Simulation summary

When Na₂CeP₂ (space group P3̄m1, No. 164) (temperature: 600) is calculated with scattering in proportion to the density of states in r2SCAN with spin-orbit coupling, the Seebeck coefficient S at 600 K and zero doping for a scattering rate proportional to the density of states is 745 μV K⁻¹.

When As₂Te₂Se (space group R3̄m, No. 166) (temperature: 600) is calculated with scattering in proportion to the density of states in r2SCAN, the Seebeck coefficient S at 600 K and zero doping for a scattering rate proportional to the density of states is -31 μV K⁻¹.